First-principles data

DFT (r2SCAN) gives WO3 (space group Cc) a unit-cell volume of 217.0 Å³, a number of atoms in the cell of 16 and a volume per atom of 13.56 Å³.

PET-MAD-S 1.6 (machine-learned potential) predicts that intermetallic TaOs (space group C2/c) has a volume of the unit cell (Z = 4) of 128.1 Å³.

DFT (PBEsol) gives Y₂NiAl₄Si₂ (yttrium nickel aluminum silicide) (space group I4/mmm) a unit cell volume (18 atoms) of 317.0 Å³.

DFT (PBEsol) predicts that intermetallic ScZr₂Au₃Al₃ (space group Amm2) has a unit-cell volume of 326.9 Å³ and a number of atoms in the cell of 18.

r²SCAN+D3(BJ) gives Y2AgO2 (space group I4/mmm) a volume of the unit cell of 179.4 Å³ and a number of atoms in the cell of 10.

OFR2 gives TiGaBr₆ (titanium gallium bromide) (space group R-3) a volume of the unit cell (hexagonal axes, Z = 3) of 620.3 Å³.

SevenNet-0+D3(BJ) (machine-learned potential) predicts that Na₂TiO₃ (sodium titanium oxide) (space group C2/c) has a cell volume of 317.6 Å³, a number of formula units Z of 4 and a volume per atom of 13.24 Å³.

DFT (LDA) predicts that WZrSiN (space group R3m) has a volume of the conventional unit cell (hexagonal axes, Z = 3) of 164.7 Å³.

SevenNet-0 (machine-learned potential) gives BeSiAs₂ (space group Pmn2₁) a cell volume V of 154.2 Å³ and a number of atoms in the cell of 8.

DFT (PBEsol) predicts that YCdRbBr₃Cl₃ (space group P1) has a cell volume of 309.0 Å³, a number of formula units Z of 1 and a volume per atom of 34.33 Å³.

DFT (r2SCAN) predicts that LiPtH₃ (lithium platinum hydride) (space group Pm-3m) has a unit cell volume of 43.25 Å³ and a number of atoms in the cell of 5.

DFT (PBE) predicts that La₂CoGe₃ (lanthanum cobalt germanide) (space group P6/mmm) has a unit-cell volume (12 atoms) of 268.0 Å³ and a volume per atom of 22.33 Å³.

DFT (r2SCAN) predicts that LiNbO3-type ZnSnO3 (space group R3c) has a volume of the unit cell (hexagonal axes) of 339.1 Å³ and a number of formula units Z of 6.

PET-MAD-S 1.6 (machine-learned potential) gives In3Al3PSb5 (space group Pmm2) (remark: doubtful: it relaxed to a cell whose proportions differ from the given one's by over 8%) a cell volume of 297.1 Å³, a number of formula units Z of 1 and a volume per atom of 24.76 Å³.

PET-OMAD-S (machine-learned potential) predicts that pyrite iron(II) disulfide has a unit-cell volume of 151.1 Å³ and a number of atoms in the cell of 12.

DFT (r2SCAN) predicts that Ba₃Tm₄O₉ (barium thulium oxide) (space group R32) has a conventional cell volume (hexagonal axes) of 781.4 Å³, a number of atoms in the cell of 48 and a volume per atom of 16.28 Å³.